Simulation summary

r²SCAN + SOC run on ordered SrHf0.25Ti0.75O3 in #65, negative charge carriers (e⁻) finished: largest ratio of power factor to scattering time at 600 K with a thermopower of at least 100 μV/K in magnitude = 15 ×10¹⁰ W/(m K² s)
HSE06 + SOC run on monoclinic arsenic telluride, holes finished: maximum power factor divided by relaxation time at 300 K = 10 ×10¹⁰ W/(m K² s), maximum power factor divided by relaxation time at 600 K = 27 ×10¹⁰ W/(m K² s), maximum power factor divided by relaxation time at 900 K = 43 ×10¹⁰ W/(m K² s)
r²SCAN + SOC run on Rb3TiF7 in #127, negative charge carriers (e⁻) (remark: The electrons are so heavy that they may hop rather than move in bands, which the calculation assumes) finished: maximum power factor divided by relaxation time at 300 K = 1.0 ×10¹⁰ W/(m K² s), maximum power factor divided by relaxation time at 600 K = 0.64 ×10¹⁰ W/(m K² s), maximum power factor divided by relaxation time at 900 K = 0.46 ×10¹⁰ W/(m K² s)
r²SCAN + SOC run on orthorhombic molybdenum digermanide, holes (remark: The undoped crystal's own electrons and holes change the coefficient by 10 μV/K or more up to 10²¹ per cm³ at 300 K, up to 10²¹ at 600 K and up to 10²¹ at 900 K, and the second set's often at heavier doping and lower temperature too. Those values, of which some even have their sign reversed, hang on the overlap, and on giving electrons and holes the same relaxation time) finished: maximum power factor divided by relaxation time at 300 K = 1.9 ×10¹⁰ W/(m K² s), maximum power factor divided by relaxation time at 600 K = 4.5 ×10¹⁰ W/(m K² s), maximum power factor divided by relaxation time at 900 K = 5.0 ×10¹⁰ W/(m K² s)
r²SCAN + SOC run on cristobalite-type phosphorus oxynitride in #24, negative charge carriers (e⁻) finished: maximum power factor divided by relaxation time at 300 K = 9.4 ×10¹⁰ W/(m K² s), maximum power factor divided by relaxation time at 600 K = 29 ×10¹⁰ W/(m K² s), maximum power factor divided by relaxation time at 900 K = 51 ×10¹⁰ W/(m K² s)
r²SCAN + SOC run on icosahedral boron arsenide (B6As), holes finished: maximum power factor divided by relaxation time at 300 K = 31 ×10¹⁰ W/(m K² s), maximum power factor divided by relaxation time at 600 K = 97 ×10¹⁰ W/(m K² s), maximum power factor divided by relaxation time at 900 K = 140 ×10¹⁰ W/(m K² s)
r²SCAN + SOC run on alpha-GaPO4 in P3121, electrons finished: maximum power factor divided by relaxation time at 300 K = 2.9 ×10¹⁰ W/(m K² s), maximum power factor divided by relaxation time at 600 K = 8.2 ×10¹⁰ W/(m K² s), maximum power factor divided by relaxation time at 900 K = 14 ×10¹⁰ W/(m K² s)
HSE06 + SOC run on Cu2ZnSiTe2Se2 in #42, holes finished: largest ratio of power factor to scattering time at 300 K with a thermopower of at least 100 μV/K in magnitude = 5.8 ×10¹⁰ W/(m K² s)
HSE06 + SOC run on YAg2ScO4 in #164, negative charge carriers (e⁻) finished: maximum power factor divided by relaxation time at 300 K = 4.0 ×10¹⁰ W/(m K² s)
HSE06 + SOC run on GaAlS3 in #9, negative charge carriers (e⁻) finished: maximum power factor divided by relaxation time at 300 K = 18 ×10¹⁰ W/(m K² s), maximum power factor divided by relaxation time at 600 K = 36 ×10¹⁰ W/(m K² s), maximum power factor divided by relaxation time at 900 K = 52 ×10¹⁰ W/(m K² s)
r²SCAN + SOC run on ZnAs2 in P21/c, holes (remark: The undoped crystal's own electrons and holes change the coefficient by 10 μV/K or more up to 10¹⁸ per cm³ at 600 K and up to 10¹⁹ at 900 K, and the second set's often at heavier doping and lower temperature too. Those values hang on the gap, and on giving electrons and holes the same relaxation time. r2SCAN usually makes a gap too narrow. HSE06 gives these bands a gap of 0.91 eV) finished: maximum power factor divided by relaxation time at 300 K = 8.8 ×10¹⁰ W/(m K² s), maximum power factor divided by relaxation time at 600 K = 20 ×10¹⁰ W/(m K² s), maximum power factor divided by relaxation time at 900 K = 30 ×10¹⁰ W/(m K² s)
HSE06 + SOC run on Zr2TiNi2Pd2As4 in #6, holes finished: maximum power factor divided by relaxation time at 300 K = 3.0 ×10¹⁰ W/(m K² s), maximum power factor divided by relaxation time at 600 K = 5.5 ×10¹⁰ W/(m K² s), maximum power factor divided by relaxation time at 900 K = 5.0 ×10¹⁰ W/(m K² s)
hybrid DFT (HSE06) run on PuBr3-type neodymium bromide, negative charge carriers (e⁻) finished: maximum power factor divided by relaxation time at 300 K = 4.4 ×10¹⁰ W/(m K² s), maximum power factor divided by relaxation time at 600 K = 12 ×10¹⁰ W/(m K² s), maximum power factor divided by relaxation time at 900 K = 23 ×10¹⁰ W/(m K² s)
r²SCAN + SOC run on Mg2Sn3O8 in #186, holes (remark: The holes are so heavy that they may hop rather than move in bands, which the calculation assumes) finished: maximum power factor divided by relaxation time at 300 K = 13 ×10¹⁰ W/(m K² s), maximum power factor divided by relaxation time at 600 K = 14 ×10¹⁰ W/(m K² s), maximum power factor divided by relaxation time at 900 K = 14 ×10¹⁰ W/(m K² s)
r²SCAN + SOC run on Sn3SeS2 in #164, holes (remark: The undoped crystal's own electrons and holes change the coefficient by 10 μV/K or more up to 10¹⁹ per cm³ at 300 K, up to 10²⁰ at 600 K and up to 10²⁰ at 900 K, and the second set's often at heavier doping and lower temperature too. Those values, of which some even have their sign reversed, hang on the gap, and on giving electrons and holes the same relaxation time. r2SCAN usually makes a gap too narrow. HSE06 gives these bands a gap of 0.16 eV) finished: maximum power factor divided by relaxation time at 600 K = 66 ×10¹⁰ W/(m K² s), maximum power factor divided by relaxation time at 900 K = 120 ×10¹⁰ W/(m K² s)
r²SCAN + SOC run on glaserite-type K3Na(SeO4)2 in P-3m1, holes (remark: The holes are so heavy that they may hop rather than move in bands, which the calculation assumes) finished: maximum power factor divided by relaxation time at 300 K = 17 ×10¹⁰ W/(m K² s), maximum power factor divided by relaxation time at 600 K = 19 ×10¹⁰ W/(m K² s), maximum power factor divided by relaxation time at 900 K = 18 ×10¹⁰ W/(m K² s)
HSE06 + SOC run on BaCu2SiTe4 in #23, holes finished: maximum power factor divided by relaxation time at 300 K = 2.9 ×10¹⁰ W/(m K² s), maximum power factor divided by relaxation time at 600 K = 7.8 ×10¹⁰ W/(m K² s), maximum power factor divided by relaxation time at 900 K = 13 ×10¹⁰ W/(m K² s)
r²SCAN + SOC run on tungsten difluoride dioxide in #63, holes finished: maximum power factor divided by relaxation time at 300 K = 15 ×10¹⁰ W/(m K² s), maximum power factor divided by relaxation time at 600 K = 29 ×10¹⁰ W/(m K² s), maximum power factor divided by relaxation time at 900 K = 42 ×10¹⁰ W/(m K² s)
HSE06 + SOC run on Ba6OSe3S2 in #12, negative charge carriers (e⁻) finished: maximum power factor divided by relaxation time at 600 K = 28 ×10¹⁰ W/(m K² s), maximum power factor divided by relaxation time at 900 K = 49 ×10¹⁰ W/(m K² s)
HSE06 + SOC run on Hg3SeS2 in #36, negative charge carriers (e⁻) finished: maximum power factor divided by relaxation time at 300 K = 0.64 ×10¹⁰ W/(m K² s), maximum power factor divided by relaxation time at 600 K = 1.9 ×10¹⁰ W/(m K² s), maximum power factor divided by relaxation time at 900 K = 3.8 ×10¹⁰ W/(m K² s)
r²SCAN + SOC run on GaV3O9 in #15, holes (remark: The holes are so heavy that they may hop rather than move in bands, which the calculation assumes) finished: maximum power factor divided by relaxation time at 300 K = 8.3 ×10¹⁰ W/(m K² s), maximum power factor divided by relaxation time at 600 K = 9.1 ×10¹⁰ W/(m K² s), maximum power factor divided by relaxation time at 900 K = 9.6 ×10¹⁰ W/(m K² s)
r²SCAN + SOC run on ordered ZrSe0.5S1.5 in #12, negative charge carriers (e⁻) (remark: The undoped crystal's own electrons and holes change the coefficient by 10 μV/K or more up to 10¹⁸ per cm³ at 900 K, and the second set's often at heavier doping and lower temperature too. Those values hang on the gap, and on giving electrons and holes the same relaxation time. r2SCAN usually makes a gap too narrow. HSE06 gives these bands a gap of 1.26 eV) finished: maximum power factor divided by relaxation time at 300 K = 15 ×10¹⁰ W/(m K² s), maximum power factor divided by relaxation time at 600 K = 37 ×10¹⁰ W/(m K² s), maximum power factor divided by relaxation time at 900 K = 58 ×10¹⁰ W/(m K² s)
r²SCAN + SOC run on C6H6CdINO3 in #2, holes (remark: The holes are so heavy that they may hop rather than move in bands, which the calculation assumes) finished: maximum power factor divided by relaxation time at 300 K = 2.4 ×10¹⁰ W/(m K² s), maximum power factor divided by relaxation time at 600 K = 1.8 ×10¹⁰ W/(m K² s), maximum power factor divided by relaxation time at 900 K = 1.7 ×10¹⁰ W/(m K² s)
HSE06 + SOC run on Zn2Ga2O5 in #160, holes finished: maximum power factor divided by relaxation time at 300 K = 20 ×10¹⁰ W/(m K² s), maximum power factor divided by relaxation time at 600 K = 39 ×10¹⁰ W/(m K² s), maximum power factor divided by relaxation time at 900 K = 52 ×10¹⁰ W/(m K² s)